Ca3LaRhO6 [R-3c]
functional: r²SCAN
constant-volume specific heat (Cv, 298 K): 0.498 J/g·K

calcium pyroborate (Ca2B2O5) [P2_12_12_1]
functional: r²SCAN
constant-volume specific heat (Cv, 298 K): 0.791 J/g·K

LiHoSe2 [R-3m]
functional: r²SCAN
constant-volume specific heat (Cv, 298 K): 0.290 J/g·K

Rb4ZnSb2 [R-3m]
functional: r2SCAN+rVV10
constant-volume specific heat (Cv, 298 K): 0.264 J/g·K